DFT results

r²SCAN+D3(BJ) predicts that C<sub>18</sub>H<sub>14</sub>O<sub>2</sub>S<sub>2</sub> (P-1) has a volume of the unit cell of 367.1 Å³ and a number of formula units Z of 1. DFT-r2SCAN gives KRb3Pd2H4 (Amm2) a volume of the conventional unit cell of 459.3 Å³ and a number of atoms in the cell of 20. PBEsol+D3(BJ) gives MgCdHgTe3 (C2221) a unit cell volume (24 atoms) of 796.4 Å³. DFT-HSE06 gives SiO<sub>2</sub> (P6<sub>3</sub>22) a volume of the conventional unit cell of 192.0 Å³, a number of formula units Z of 4 and a volume per atom of 16.00 Å³. HISS predicts that TiSiO<sub>4</sub> (I4<sub>1</sub>md) has a unit cell volume (Z = 4) of 213.3 Å³. r²SCAN+rVV10 gives TlPbNdBr<sub>6</sub> (P-31c) a volume of the unit cell of 684.4 Å³ and a number of atoms in the cell of 18. DFT (LDA) predicts that TiMoS<sub>3</sub>Se (P3m1) has a volume of the unit cell (Z = 1) of 107.2 Å³. DFT-r2SCAN predicts that Eu<sub>2</sub>Pt<sub>7</sub> (P6<sub>3</sub>/mmc) has a unit cell volume (36 atoms) of 674.3 Å³ and a volume per atom of 18.73 Å³. DFT (LDA) predicts that Zn3Al2Se6 (R3) has a unit cell volume (hexagonal axes) of 760.9 Å³, a number of formula units Z of 3 and a volume per atom of 23.06 Å³. DFT-PBE gives Nb a conventional cell volume (2 atoms) of 36.19 Å³. DFT-PBEsol gives Zn<sub>2</sub>BiSbO<sub>6</sub> (R-3) a cell volume V (hexagonal axes) of 394.8 Å³, a number of atoms in the cell of 30 and a volume per atom of 13.16 Å³. DFT-r2SCAN predicts that MgSrPdAg (R3m) has a unit cell volume (hexagonal axes) of 295.5 Å³ and a number of atoms in the cell of 12. DFT-PBEsol predicts that RuB<sub>2</sub> (Pmmn) has a unit-cell volume of 53.04 Å³ and a number of formula units Z of 2. DFT-r2SCAN gives SrInSi (P6<sub>3</sub>/mmc) a unit cell volume (12 atoms) of 331.0 Å³. DFT-HSE06 predicts that LuGaO<sub>3</sub> (R3c) has a volume of the unit cell (hexagonal axes) of 336.6 Å³ and a number of atoms in the cell of 30. PET-OMat-S (machine-learned potential) predicts that Y<sub>3</sub>ScGeBiSe<sub>2</sub> (Pm) has a conventional cell volume (Z = 1) of 205.3 Å³. AM05 gives OsO2 (P42/mnm) a cell volume V (Z = 2) of 63.18 Å³ and a volume per atom of 10.53 Å³. DFT-r2SCAN predicts that HfMn<sub>5</sub>Al<sub>7</sub> (Imm2) has a volume of the conventional unit cell (Z = 2) of 381.2 Å³ and a volume per atom of 14.66 Å³. DFT-r2SCAN gives TiWRu<sub>3</sub>Co<sub>2</sub>Ni (I2<sub>1</sub>2<sub>1</sub>2<sub>1</sub>) a unit cell volume of 408.4 Å³, a number of formula units Z of 4 and a volume per atom of 12.76 Å³. CHGNet 0.3.0 (machine-learned potential) predicts that CdNb<sub>2</sub>O<sub>6</sub> (C2/m) has a cell volume of 252.1 Å³ and a number of formula units Z of 2. DFT-PBE gives CuSi<sub>3</sub> (P-6m2) a unit cell volume of 55.01 Å³ and a number of atoms in the cell of 4. DFT-PBEsol predicts that Mg2GeSi2O8 (C2/m) has a volume of the conventional unit cell of 274.2 Å³, a number of formula units Z of 2 and a volume per atom of 10.55 Å³. DFT-PBEsol gives KRbNaHoF6 (F-43m) a cell volume of 680.4 Å³ and a number of atoms in the cell of 40. rev-vdW-DF2 predicts that CuSnBi (I4mm) has a cell volume V (Z = 2) of 139.6 Å³. PET-MAD-S 1.6 (machine-learned potential) gives VRu<sub>2</sub>Zn (P4/mmm) a unit-cell volume of 53.27 Å³ and a number of atoms in the cell of 4. PBE+U predicts that Mn2BiBr (P3m1) has a unit-cell volume (4 atoms) of 110.2 Å³. DFT-PBE predicts that Pb<sub>4</sub>SSe<sub>2</sub>Te (C2/m) has a unit-cell volume of 490.9 Å³ and a number of atoms in the cell of 16. BEEF-vdW gives MnP-type NiSi (Pnma) a unit cell volume (8 atoms) of 98.23 Å³. r²SCAN+D3 gives Nb2C (Pnma) a conventional cell volume of 166.8 Å³ and a number of atoms in the cell of 12. r²SCAN+rVV10 gives RhRu<sub>11</sub>O<sub>48</sub> (C2) a conventional cell volume of 1720 Å³ and a number of formula units Z of 2. r²SCAN+rVV10 predicts that Hg2Cd2ZnTe5 (I-4m2) has a cell volume V of 665.6 Å³, a number of formula units Z of 2 and a volume per atom of 33.28 Å³. DFT-HSE06 gives Si<sub>3</sub>C (C2/m) a cell volume of 237.8 Å³ and a number of formula units Z of 4.